## Zn2SnSiAs4 (I-4)
r2SCAN results
rate of change of the band gap with pressure: 88.2 meV/GPa
calculated bandgap volume deformation potential αV: -6.08 eV
calculated rate of change of the minimum vertical gap with the natural logarithm of volume: -6.08 eV
bulk modulus (K): 68.9 GPa

## LiAlGe (F-43m)
r2SCAN results
rate of change of the band gap with pressure: -19.3 meV/GPa
calculated bandgap volume deformation potential αV: 1.21 eV
calculated rate of change of the minimum vertical gap with the natural logarithm of volume: -8.31 eV
bulk modulus (K): 62.4 GPa

## SrCl2·2H2O (C2/c)
r2SCAN+rVV10 results
rate of change of the band gap with pressure: 151 meV/GPa
calculated bandgap volume deformation potential αV: -4.82 eV
calculated rate of change of the minimum vertical gap with the natural logarithm of volume: -4.82 eV
bulk modulus (K): 32.0 GPa

## AgWSbO6 (P-31c)
r2SCAN results
rate of change of the band gap with pressure: -73.7 meV/GPa
calculated bandgap volume deformation potential αV: 4.23 eV
calculated rate of change of the minimum vertical gap with the natural logarithm of volume: 3.66 eV
bulk modulus (K): 57.3 GPa

## C4H5AgN2 (P21/c)
r2SCAN+rVV10 results
rate of change of the band gap with pressure: -160 meV/GPa
calculated bandgap volume deformation potential αV: 2.91 eV
calculated rate of change of the minimum vertical gap with the natural logarithm of volume: 1.91 eV
bulk modulus (K): 18.3 GPa

## NiMnF6 (R-3)
r2SCAN+U results
rate of change of the band gap with pressure: 48.9 meV/GPa
calculated bandgap volume deformation potential αV: -1.75 eV
calculated rate of change of the minimum vertical gap with the natural logarithm of volume: -0.11 eV
logarithmic derivative of the magnetic moment with respect to volume: 0.01
bulk modulus (K): 35.9 GPa

## CaFe2(PO4)2(OH) (Pbam)
r2SCAN+U results
rate of change of the band gap with pressure: -5.3 meV/GPa
calculated bandgap volume deformation potential αV: 0.57 eV
calculated rate of change of the minimum vertical gap with the natural logarithm of volume: 0.57 eV
logarithmic derivative of the magnetic moment with respect to volume: 0.07
bulk modulus (K): 108 GPa

## rock salt NaCl (Fm-3m)
r2SCAN results
rate of change of the band gap with pressure: 154 meV/GPa
calculated bandgap volume deformation potential αV: -4.25 eV
calculated rate of change of the minimum vertical gap with the natural logarithm of volume: -4.25 eV
bulk modulus (K): 27.5 GPa
measured: bulk modulus = 24.3 GPa

## Y2MnSbO7 (Imma)
r2SCAN+U results
rate of change of the band gap with pressure: 7.6 meV/GPa
calculated bandgap volume deformation potential αV: -1.40 eV
calculated rate of change of the minimum vertical gap with the natural logarithm of volume: -1.48 eV
logarithmic derivative of the magnetic moment with respect to volume: 0.19
bulk modulus (K): 184 GPa

## Na2Cu(NO3)4 (P21/c)
r2SCAN results
rate of change of the band gap with pressure: 18.5 meV/GPa
calculated bandgap volume deformation potential αV: -0.44 eV
calculated rate of change of the minimum vertical gap with the natural logarithm of volume: -0.05 eV
logarithmic derivative of the magnetic moment with respect to volume: 0.02
bulk modulus (K): 23.8 GPa

## BaSrCo2O6 (P-6m2)
r2SCAN+U results
rate of change of the band gap with pressure: -34.1 meV/GPa
calculated bandgap volume deformation potential αV: 3.32 eV
calculated rate of change of the minimum vertical gap with the natural logarithm of volume: 3.65 eV
logarithmic derivative of the magnetic moment with respect to volume: 0.95
bulk modulus (K): 97.4 GPa

## NaDyS2 (R-3m)
r2SCAN results
remark: 4f levels left out
rate of change of the band gap with pressure: -45.5 meV/GPa
calculated bandgap volume deformation potential αV: 2.21 eV
calculated rate of change of the minimum vertical gap with the natural logarithm of volume: 1.50 eV
bulk modulus (K): 48.7 GPa

## RbLuO2 (R-3m)
r2SCAN results
rate of change of the band gap with pressure: -6.1 meV/GPa
calculated bandgap volume deformation potential αV: 0.57 eV
bulk modulus (K): 93.6 GPa

## C6H7BrO4 (P21)
r2SCAN+rVV10 results
rate of change of the band gap with pressure: -32.1 meV/GPa
calculated bandgap volume deformation potential αV: 0.34 eV
calculated rate of change of the minimum vertical gap with the natural logarithm of volume: -0.02 eV
bulk modulus (K): 10.5 GPa

## Sn3BrF5 (P21/c)
r2SCAN results
rate of change of the band gap with pressure: -109 meV/GPa
calculated bandgap volume deformation potential αV: 1.94 eV
calculated rate of change of the minimum vertical gap with the natural logarithm of volume: 2.41 eV
bulk modulus (K): 17.7 GPa

## Ca5VN5 (Pbcm)
r2SCAN results
rate of change of the band gap with pressure: 14.9 meV/GPa
calculated bandgap volume deformation potential αV: -1.50 eV
calculated rate of change of the minimum vertical gap with the natural logarithm of volume: -2.27 eV
bulk modulus (K): 101 GPa